## orthorhombic AlZn₂Y (Cmcm)
DFT (r2SCAN) results
shear modulus: 58.5 GPa
Young's modulus: 142 GPa
Poisson ratio: 0.21
density: 5.53 g/cm³
hydrostatic bulk modulus: 82.9 GPa
universal anisotropy index: 0.23

## monoclinic FeMnNiS₃ (P2₁/m)
r2SCAN+rVV10 results
shear modulus: 22.1 GPa
Young's modulus: 54.6 GPa
Poisson ratio: 0.23
density: 4.24 g/cm³
hydrostatic bulk modulus: 29.0 GPa
universal anisotropy index: 3.0